| Formula | Space group | System | Functional | Remark | Result |
|---|---|---|---|---|---|
| Y2Co3Si5 | C2/c | - | r²SCAN | - | states at the Fermi level per eV per atom of its element (Y 4d) 0.32; states at the Fermi level per eV per atom of its element (Co 3d) 0.54; states at the Fermi level per eV per atom of its element (Si 3p) 0.15 |
| AlB2-type TiU2 | - | - | r²SCAN | - | interband ε2 (0.5 eV) 138; interband ε2 (0.75 eV) 111; interband ε2 (1 eV) 77; interband ε2 (1.25 eV) 63; interband ε2 (1.5 eV) 61; interband ε2 (2 eV) 43 |
| ordered Hf0.5Zr0.25Ti0.25Se2 | P3m1 | - | MACE-MPA-0 (machine-learned potential) | doubtful: it includes the strain energy of another functional's geometry | energy of formation -1.27 eV/atom |
| ordered MgTe0.75S0.25 | P3m1 | - | r2SCAN+rVV10 | - | bulk modulus 42 GPa |
| Au3BiTe4 | C2/m | on the lattice of Ag3BiTe4 | HSE06 | - | density of states within about 0.2 eV of the Fermi level 0.243 states/eV per atom |
| Cl6InPbTl | P312 | - | r2SCAN+rVV10 | - | mean Bader basin volume (Tl) 33.1 Å³; mean Bader basin volume (Pb) 24.8 Å³; mean Bader basin volume (In) 13.6 Å³; mean Bader basin volume (Cl) 33.7 Å³ |
| 4H-silicon carbide | - | iron-for-carbon substitution, site 2a at 0 0 0.19, in the growth that favours it most | r2SCAN with HSE06 band edges | - | formation energy with Fermi level in mid gap 5.47 eV |
| CaAg4F6 | P1 | holes | r2SCAN + spin-orbit coupling | The undoped crystal's own electrons and holes change the coefficient by 10 μV/K or more up to 10¹⁸ per cm³ at 600 K and up to 10¹⁹ at 900 K, and the second set's often at heavier doping and lower temperature too. Those values, of which some even have their sign reversed, hang on the gap, and on giving electrons and holes the same relaxation time. r2SCAN usually makes a gap too narrow. HSE06 gives these bands a gap of 2.35 eV; The holes are so heavy that they may hop rather than move in bands, which the calculation assumes | highest power factor over relaxation time (300 K) 8.1 ×10¹⁰ W/(m K² s); highest power factor over relaxation time (600 K) 7.0 ×10¹⁰ W/(m K² s); highest power factor over relaxation time (900 K) 6.3 ×10¹⁰ W/(m K² s) |